Calculated properties

Formula, Symmetry, System, Functional, Remark, Static dielectric constant, experiment
Ag2TiF6 (silver hexafluorotitanate), "P-31m, no. 162", -, r2SCAN meta-GGA, has imaginary modes, 9.0, -
Na2Ge4O9, "Pca21, no. 29", -, r2SCAN meta-GGA, -, 9.1, -
V4O7F5, "P1, no. 1", -, r2SCAN+U and HSE06, -, 17.8, -
NaLiS, "F-43m, no. 216", -, GGA-PBEsol, -, 7.9, -
CsNaMg2P2, "P4mm, no. 99", -, r2SCAN meta-GGA, -, 11.5, -
Sr2Zr7O16, P-1, -, r2SCAN meta-GGA, -, 30.8, -
K3GdSi2O7, "P63/mcm, no. 193", -, r2SCAN and HSE06, -, 8.4, -
NaBaBi, "P-62m, no. 189", -, r2SCAN and r2SCAN+rVV10, -, 16.9, -
Ag2GaAlO4, "I-4, no. 82", -, r2SCAN meta-GGA, -, 10.4, -
InAlVF6, "P312, no. 149", -, r2SCAN+U and HSE06, -, 10.7, -
MgCd3SeTe3, Pmm2, +1% uniaxial strain along [010], GGA-PBEsol, doubtful, 10.7, -
BiFeO3 (bismuth ferrite), "R3m, no. 160", -, PBEsol+U, -, 32.8, "BiFeO3 (R3c): static permittivity 100 (approximate value, epsilon33)"
tetragonal CsAuBr3 perovskite, I4/mmm, -, r2SCAN and r2SCAN+rVV10, -, 16.7, -
BaPdWO6, "P312, no. 149", -, r2SCAN meta-GGA, -, 16.1, -
Ti3Pt4Bi2Sb2, "I-42m, no. 121", -, r2SCAN meta-GGA, -, 24.1, -
ZnWN2, P63/mmc, -, r2SCAN meta-GGA, -, 29.9, -
Rb2AuCuSe2, C2/m, -, r2SCAN+D3(BJ)-ATM, -, 7.1, -
KHgInBr6, "P312, no. 149", -, GGA-PBEsol, -, 9.4, -
Ni2ScAsO6, "R3, no. 146", -, r2SCAN+U and HSE06, -, 12.8, -
MgHg3Te4, Pmn21, -, r2SCAN and r2SCAN+rVV10, -, 15.9, -
ordered W0.25Mo0.75Se2, "P-6m2, no. 187", -, r2SCAN and r2SCAN+rVV10, -, 12.8, -
CdSiN2, "I-42d, no. 122", "biaxial ε_∥ = -1.2%, (001) plane", GGA-PBEsol, -, 10.8, -
RbNaMgO2, "C2/c, no. 15", P = 15 GPa, r2SCAN meta-GGA, -, 7.6, -
RbFe(SO4)2, "P-3, no. 147", -, r2SCAN+U and HSE06, -, 7.9, -